W dissolved in Ta at 500 K by r²SCAN -> free energy of segregation to grain boundaries -0.063 eV, segregation energy at the deepest site -0.024 eV, volume added per dissolved atom -2.586 Å³
Sb dissolved in Mo at 400 K by r²SCAN -> free energy of segregation to grain boundaries -1.124 eV, segregation energy at the deepest site -1.368 eV, volume added per dissolved atom 3.773 Å³
As dissolved in Al at 400 K by r²SCAN -> free energy of segregation to grain boundaries -0.514 eV, segregation energy at the deepest site -0.600 eV, volume added per dissolved atom 3.056 Å³